{"compound": "CaTe2", "space_group": "I4/mcm", "method": "r²SCAN+rVV10", "unit cell volume [Å³]": 371.2, "number of formula units Z": 4}
{"compound": "Hf2ReCo3", "space_group": "P63/mmc", "method": "DFT (PBEsol)", "cell volume V (Z = 2) [Å³]": 166.2}